Simulation summary

With r2SCAN, we obtain for Ni8RuS8 (Fm-3m) a volume of 14 Å³/atom.
With r2SCAN, we obtain for PdAu2 (C2/m) an unscreened free-carrier plasma energy ħω_p of 6.47 eV, a minimum principal-axis bare plasma energy ħω_p,min of 6.28 eV, a LSPR quality factor −ε′/ε″ (λ = 633 nm) of 0.41, an α_s (opaque sample) of 35 %, a visible light transmission (VLT) through a 10 nm film of 29 % and an absorptive part ε_2 of the interband dielectric function averaged from 800 to 2500 nm of 19.
Calculations on CsBaSr2Ge4 (Pmmn) (rich: Ge) with r2SCAN yield a surface energy of the most stable facet and termination in the Ge-rich limit of 0.07 J m⁻² and an electron work function for the energetically most favorable surface orientation and termination in the germanium-rich limit of 1.08 eV.
Calculations on La4AsTe2Se (P2/m) with r²SCAN+rVV10 yield an occupied As 4p band centre relative to E_F of -2.78 eV, an electron occupation of the 5s subshell per tellurium atom of 1.6, an occupied Te 5s band centre relative to E_F of -12.04 eV, an electron occupation of the 5p subshell per tellurium atom of 4.4, an occupied Te 5p band centre relative to E_F of -3.74 eV and an electron occupation of the 4p subshell per selenium atom of 4.4.
With MACE-MPA-0 (machine-learned potential), we obtain for La2BiSb2 (Immm) a shear modulus (VRH average) of 24.45 GPa, a polycrystalline Young's modulus (Hill) of 62.57 GPa, a Hill-averaged Poisson ratio of 0.280, a longitudinal wave velocity of the polycrystalline aggregate of 3.268 km/s, an aggregate shear-wave velocity V_S of 1.808 km/s and a Debye temperature Θ_D from the average sound velocity of 188.1 K.
Calculations on C6H14Cr3N2O10 (P-1) with r²SCAN+U+rVV10 yield an energy above the convex hull of 403 meV atom⁻¹ and a ρ_calc of 2.23 g/cc.
With PBEsol, we obtain for In2Ga2PAs3 (R3m) (at 4 GPa) a minimum optical phonon frequency ω_min at the Γ point (imaginary modes negative) of 34.54 cm-1.
With r2SCAN, we obtain for Ga3AlP2Sb2 (P3m1) a minimum optical phonon frequency ω_min at the Γ point (imaginary modes negative) of 43.53 cm-1.
With r2SCAN, we obtain for RaSrCuO3 (C2/m) a magnetic moment of 0.0 μB/atom.
Calculations on CrInTe4 (P2/m) (-3% [010] uniaxial strain) with PBEsol (remark: doubtful) yield a ΔE vs. the undeformed cell of 3.310 meV atom⁻¹.
With r2SCAN, we obtain for Mg4Co2In5 (P2/m) a stiffness coefficient c11 of 89.8 GPa, a stiffness coefficient c12 of 40.8 GPa, a stiffness coefficient c13 of 41.7 GPa, a stiffness coefficient c22 of 79.0 GPa, a stiffness coefficient c23 of 31.5 GPa and a stiffness coefficient c33 of 106 GPa.
With r2SCAN, we obtain for Sr2Pd4Bi3 (Cmce) a reflectivity at 450 nm of 44 %, a reflectivity at 550 nm of 45 %, a reflectivity at 633 nm of 52 % and a reflectivity at 650 nm of 53 %.
Calculations on C14H17N5OS2Zn (P-1) with r²SCAN+rVV10 yield an electron m* at 4° relative to the c axis of 19 m_e.
With HSE06, we obtain for S_{O} in a-Al0.25Hf0.125O0.625 (remark: this method missed its lab check; a learned potential made the glass; only 2 of 6 sites gave a value) a standard deviation of the vertical +1 → +2 trap level above the valence band edge, taken over sites of 0.19 eV and a standard deviation of the vertical -1 → 0 trap level above the valence band edge, taken over sites of 0.53 eV.
Calculations on YIn2AlS6 (C2/c) (at 300 K) with r²SCAN+rVV10 yield a frequency below which phonons contribute 50% of κ_L in 100 nm grains of 38 cm-1 and a frequency below which phonons contribute 90% of κ_L in 100 nm grains of 159 cm-1.
Calculations on ordered BaS0.25Se0.75 (P4/mmm) with HSE06 yield a computed E_g^dir of 2.863 eV.